Computed values

## monoclinic Pd2Ag3 in P21/m
r2SCAN results
plasma energy ħω_p: 5.33 eV
Fermi velocity vF (rms): 6.70 ×10⁵ m/s
ρ·λ: 12.9 ×10⁻¹⁶ Ω m²
lowest plasma frequency ωp: 4.56 eV
maximum Drude plasma frequency: 6.20 eV
figure of merit ρλ along the optimal transport axis: 9.11 ×10⁻¹⁶ Ω m²

## δ-tungsten mononitride in P-6m2, dilute solid solution of chromium
r2SCAN results
remark: it replaces W
solution energy referenced to the solute chemical potential at saturation: -1.00 eV
change in volume on solute incorporation: -1.6 Å³ per solute atom
solute magnetic moment: 2.8 μB

## orthorhombic Ca3SiO in Imma, B_Si center, in the growth that favours it most
r2SCAN with HSE06 band edges results
defect formation energy ΔHD,q (q = +1, EF = EV): 2.59 eV
defect formation energy ΔHD,q (q = 0, EF = EV): 2.19 eV
defect formation energy ΔHD,q (q = -1, EF = EV): 2.33 eV

## MnS(100) covered by NdHg(100)
r2SCAN+rVV10 results
remark: this method failed a lab check: work of separation
work of interfacial separation: 1.82 J/m2